Calculated properties

r2SCAN run on CuTe₄V₂ (Pm, #6) finished: bulk modulus = 51 GPa
r2SCAN run on RhTaTi₂ (P4/mmm, #123) finished: bulk modulus = 179 GPa